Calculated properties

As1 Pt1 Y1(0001) surface [No. 194]; learned potential, on a structure that it relaxed and DFT didn't; adsorption energy of H by a learned potential, which relaxed the structure: -0.86 eV
In2 Ni1(111) surface [No. 225]; PET-MAD, on a structure that it relaxed and DFT didn't; adsorption energy of H by a learned potential, which relaxed the structure: -0.35 eV; adsorption energy of CO by a learned potential, which relaxed the structure: -1.49 eV; adsorption energy of H less that of CO by a learned potential, which relaxed the structure: 1.14 eV
La1 Ni1 P1(101̄2) surface [No. 194]; learned potential, on a structure that it relaxed and DFT didn't; adsorption energy of H by a learned potential, which relaxed the structure: -0.90 eV; adsorption energy of CH3 by a learned potential, which relaxed the structure: -0.19 eV